cubic AsTe (Fm3̄m) was studied in DFT-PBEsol, where its electrical resistivity of a square nanowire 8 nm wide at room temperature equals 13.5 uOhm cm.